DFT-PBEsol run on LaAuSi (space group Pmma) finished: frequency of the lowest Γ-point optical mode (negative values denote imaginary frequencies) = 50.50 cm-1, electron-phonon interaction constant lambda = 0.553, mean free path l_e of conduction electrons at 300 K = 4.547 nm
DFT (r2SCAN) run on tetragonal NiRu4Ga5 (space group P4/mmm) finished: lightness (L*) = 69, colour parameter a* = -4, b* value = -5, CIELAB chroma = 6
DFT (r2SCAN) run on tetragonal Lu2Au2Sn (space group P4_2/mnm), Sn-119 Moessbauer spectrometry finished: tin isomer shift referenced to SnO2 or CaSnO3 = 1.93 mm/s, electric quadrupole splitting at the tin nucleus = -0.34 mm/s, principal component of the electric field gradient at the tin site = 4.11 ×10²¹ V/m², (V_xx − V_yy)/V_zz at the Sn site = 0.00
DFT (r2SCAN) run on rhombohedral Ir3Au2 (space group R-3m) finished: ΔE_f = 0.30 eV per atom
DFT (r2SCAN) run on SrAuGe (space group Pmmm) finished: imaginary dielectric function ε_2 (interband only) at 0.5 eV = 19, imaginary dielectric function ε_2 (interband only) at 0.75 eV = 13, imaginary dielectric function ε_2 (interband only) at 1 eV = 14, imaginary dielectric function ε_2 (interband only) at 1.25 eV = 19, imaginary dielectric function ε_2 (interband only) at 1.5 eV = 17, imaginary dielectric function ε_2 (interband only) at 2 eV = 14
DFT (r2SCAN) run on ZrTaNb3 (space group Cmcm) finished: g(E_F) = 1.55 per eV per atom
DFT (r2SCAN) run on BaRuZn2Ge (space group P4/mmm) finished: Ba 5d partial density of states at the Fermi level per eV per Ba atom = 0.64, Ru 4d partial density of states at the Fermi level per eV per Ru atom = 0.29, Zn 3d partial density of states at the Fermi level per eV per Zn atom = 0.007, Ge 4s partial density of states at the Fermi level per eV per Ge atom = 0.003, Ge 4p partial density of states at the Fermi level per eV per Ge atom = 0.19
DFT (r2SCAN) run on monoclinic MgZr5N6 (space group C2/m), dilute-limit Ga incorporation finished: solution energy of Ga = 1.57 eV, solution energy of Ga referenced to its chemical potential at saturation = 1.85 eV, relaxation volume of the Ga solute = -3.5 Å^3
DFT (r2SCAN) run on tetragonal Mg3HfPd4 (space group P4/mmm) finished: elastic constant C11 = 119 GPa, elastic constant C12 = 85.0 GPa, elastic constant C13 = 97.3 GPa, elastic constant C33 = 130 GPa, elastic constant C44 = 51.6 GPa, elastic constant C66 = 62.8 GPa
hybrid DFT (HSE06) run on monoclinic KAgMgBr4 (space group P2_1/m) finished: theoretical electronic band gap = 4.21 eV
r²SCAN + SOC run on monoclinic Ba3Ta2S8 (space group P2/m) (remark: The undoped crystal's own electrons and holes change the coefficient by 10 μV/K or more up to 10¹⁸ per cm³ at 900 K, and the second set's often at heavier doping and lower temperature too. Those values hang on the gap, and on giving electrons and holes the same relaxation time. r2SCAN usually makes a gap too narrow. HSE06 gives these bands a gap of 1.36 eV) finished: intrinsic S at T = 600 K (DOS scattering model) = -596 μV/K, intrinsic S at T = 900 K (DOS scattering model) = -431 μV/K
DFT (r2SCAN) run on TiC8 (space group P6/mmm) finished: maximum local magnetic moment = 1.11 Bohr magnetons, μ_0M_s = 0.00 T, abs(P(E_F)) = 0.00 %, magnetic energy difference ΔE = E_other − E_FM (lowest-energy other order) = -26 meV per magnetic atom
DFT (r2SCAN) run on orthorhombic Cu2GeS3 (copper germanium sulfide) (space group Imm2) finished: reflectance at 450 nm = 28 %, reflectance at 550 nm = 27 %, reflectance at 633 nm = 29 %, reflectance at 650 nm = 29 %
r²SCAN+rVV10 run on TlCuUTe3 (space group Cmcm) finished: copper site moment = -0.06 Bohr magnetons, uranium site moment = 2.15 Bohr magnetons
DFT (r2SCAN) run on CaZr2Rh3 (space group P4/mmm) finished: imaginary dielectric function ε_2 (interband only) at 3 eV = 12, imaginary dielectric function ε_2 (interband only) at 5 eV = 13
r²SCAN with HSE06's shift run on amorphous In59Zn30Ga11 oxide (remark: a learned potential made the glass) finished: refractive index at a wavelength of 633 nm = 2.108
DFT (r2SCAN) run on tetragonal MgNi2Al (space group P4/mmm) finished: lattice parameter a = 2.873 angstrom, density = 5.499 g cm⁻³, nearest-neighbor distance averaged over all atoms = 2.504 angstrom, average bond length from Ni to its 13 closest atoms = 2.668 angstrom
r²SCAN+rVV10 run on triclinic C17H10Br2O4S (space group P-1) finished: average partial charge on carbon by Bader partitioning = 0.09 e, average partial charge on hydrogen by Bader partitioning = 0.11 e, average partial charge on oxygen by Bader partitioning = -1.29 e, average partial charge on sulfur by Bader partitioning = 2.65 e, average partial charge on bromine by Bader partitioning = -0.06 e
r²SCAN + SOC run on cubic Na6VI8 (space group Fm-3m) finished: orbital moment μ_L of V for spins parallel to the c axis = 0.015 Bohr magnetons, V orbital magnetic moment (spin quantization axis along a) = 0.015 Bohr magnetons
r²SCAN+D4 run on rock-salt YBi (space group Fm-3m) finished: bulk modulus K = 60 GPa
DFT (r2SCAN) run on Ni4AuZn5 (space group P4/mmm) finished: modulus of elasticity in shear = 49.9 GPa, Young's modulus of elasticity = 135 GPa, Poisson ratio (ν) = 0.36, density = 10.1 g cm⁻³, bulk modulus B = 158 GPa, universal anisotropy index (5G_V/G_R + K_V/K_R − 6) = 1.9
DFT (r2SCAN) run on tetragonal Cd5STe4 (space group I-4), +2.25% shear strain between [001] and [110] finished: frequency of the lowest Γ-point optical mode (negative values denote imaginary frequencies) = 41.31 cm-1
r²SCAN+rVV10 run on orthorhombic Ge2Si3Se5 (space group C222) finished: magnetic moment per atom = 0.00 μB/atom
DFT (r2SCAN) run on tetragonal PaCo2Ni (space group P4/mmm) finished: magnitude of the Pa spin magnetic moment with spin-orbit coupling = 0.26 Bohr magnetons, magnitude of the Co spin magnetic moment with spin-orbit coupling = 0.56 Bohr magnetons, total spin magnetic moment with spin-orbit coupling = 0.69 μB per formula unit
DFT (r2SCAN) run on orthorhombic BaSrHfS4 (space group Cmcm) (remark: doubtful) finished: hole effective mass m_h* harmonically averaged over directions = 0.839 m0
r²SCAN with HSE06 band edges run on TaON (space group C2/m), C on N's site, site 4i at 0.26 0 0.15 (remark: further charges may be stable) finished: ε(1-/3+) − E_v = 1.46 eV, E_c − ε(1-/3+) = 1.91 eV
DFT (r2SCAN) run on tetragonal Y5Ni2Bi (space group I4/mcm) finished: thermal pressure slope ∂P_th/∂T along a at 300 K = 2.9 MPa/K, thermal pressure coefficient along the b axis at 300 K = 2.9 MPa/K, thermal pressure coefficient along the c axis at 300 K = 2.9 MPa/K
r²SCAN+U run on monoclinic NiFe2(PO4)2 (space group P2_1/c), at 300 K finished: κ_L = 6.2 W/mK, lattice thermal conductivity without isotope scattering = 6.2 W/mK, κ_L at 100 nm grain size = 4.3 W/mK, lattice thermal diffusivity = 2.5 mm²/s, isochoric heat capacity per unit volume = 2.47 MJ/(m³ K), heat-capacity-weighted mean anharmonic linewidth relative to frequency (%) = 1.8
DFT (r2SCAN) run on orthorhombic Co2CuAl (space group Fmmm) finished: mean density of states in a window of roughly ±0.4 eV centred on E_F = 0.476 states/eV per atom, spin polarization near the Fermi level = -30.92 %, max. atomic spin moment m_s = 1.534 Bohr magnetons
DFT-PBEsol run on tetragonal RuCu2Al4 (space group I4/mmm) finished: frequency of the lowest Γ-point optical mode (negative values denote imaginary frequencies) = 63.39 cm-1, phonon resistivity ρ_ph perpendicular to c at T = 300 K = 34.57 μΩ·cm, phonon-limited resistivity along the c axis at 300 K = 30.25 μΩ·cm, electron-phonon interaction constant lambda = 0.666, mean free path l_e of conduction electrons at 300 K = 4.093 nm
r²SCAN+rVV10 run on orthorhombic Ba2CdPaS5 (space group Cmc2_1) finished: average partial charge on barium by Bader partitioning = 1.49 e, average partial charge on cadmium by Bader partitioning = 0.87 e, average partial charge on protactinium by Bader partitioning = 2.21 e, average partial charge on sulfur by Bader partitioning = -1.21 e
hybrid DFT (HSE06) run on Ir3CuAl4 (space group P4/mmm), on the lattice of Co3CuAl4 finished: frequency of the lowest Γ-point optical mode (negative values denote imaginary frequencies) = 95.06 cm-1